Calculated properties

Crystal	Symmetry	Functional	Shear modulus [GPa]	Young's modulus [GPa]	Poisson ratio	Density [g/cm³]	Hydrostatic bulk modulus [GPa]	Universal anisotropy index
tetragonal CuMnBaAs₂	I4̄m2, no. 119	r2SCAN	30.3	77.4	0.28	6.09	57.3	0.56